Computed values

## tetragonal AlWNb2 (space group P4/mmm, no. 123)
hybrid DFT (HSE06) results
unit cell volume (4 atoms): 67.00 Å³

## trigonal Be2MgAs2 (space group P-3m1, no. 164)
DFT (r2SCAN) results
unit cell volume (5 atoms): 79.35 Å³
volume per atom: 15.87 Å³

## monoclinic W2HfO8 (space group C2/c, no. 15)
hybrid DFT (HSE06) results
unit cell volume: 728.2 Å³
number of formula units Z: 4
volume per atom: 16.55 Å³

## hexagonal TlBeSb (space group P-6m2, no. 187)
DFT (r2SCAN) results
unit cell volume: 78.90 Å³
number of formula units Z: 1
volume per atom: 26.30 Å³

## FeNi (space group R-3m)
DFT (PBEsol) results
unit cell volume (hexagonal axes): 64.44 Å³
number of atoms in the cell: 6

## double hexagonal close-packed La
DFT (r2SCAN) results
unit cell volume (4 atoms): 149.0 Å³
volume per atom: 37.26 Å³

## RhCoP (space group F-43m)
SCAN+rVV10 results
unit cell volume: 148.7 Å³
number of formula units Z: 4

## tetragonal ZnSn4Se5 (space group I4, no. 79)
DFT (PBEsol) results
unit cell volume: 503.6 Å³
number of atoms in the cell: 20

## HfNb3Ta4Ge4 (space group Amm2)
hybrid DFT (HSE06) results
unit cell volume: 418.2 Å³
number of formula units Z: 2

## alpha-GaO2H (space group Pnma, no. 62)
DFT (r2SCAN) results
unit cell volume (16 atoms): 131.2 Å³

## orthorhombic Mn2LaSiN (space group Cmcm, no. 63)
DFT (r2SCAN) results
unit cell volume (Z = 4): 320.8 Å³

## CsTlIF2 (space group Imm2)
DFT (PBEsol) results
unit cell volume: 573.9 Å³
number of formula units Z: 4

## triclinic MoTe4Br (space group P-1, no. 2)
r²SCAN+rVV10 results
unit cell volume: 366.5 Å³
number of atoms in the cell: 12

## trigonal ZnMgO2 (space group P3m1, no. 156)
DFT (r2SCAN) results
unit cell volume: 47.29 Å³
number of atoms in the cell: 4

## Hg6SeSTe4 (space group Cm)
mBEEF results
unit cell volume: 777.2 Å³
number of formula units Z: 2

## NiCoMoS4 (space group Pmmn)
r²SCAN+rVV10 results
unit cell volume (Z = 8): 865.2 Å³